{"compound": "CaSn2Bi2", "space_group": "R-3m", "method": "PBEsol", "unit cell volume (hexagonal axes) [Å³]": 471.0, "number of atoms in the cell": 15}
{"compound": "marcasite-type CoSb2", "method": "MACE-MPA-0 (machine-learned potential)", "unit cell volume [Å³]": 124.3, "number of formula units Z": 2, "volume per atom [Å³]": 20.71}
{"compound": "HgNaSb", "space_group": "P4/nmm", "method": "r²SCAN", "unit cell volume [Å³]": 166.5, "number of atoms in the cell": 6}
{"compound": "AlAuAsBr", "space_group": "R3m", "method": "SevenNet-0 (machine-learned potential)", "unit cell volume (hexagonal axes, 12 atoms) [Å³]": 314.7}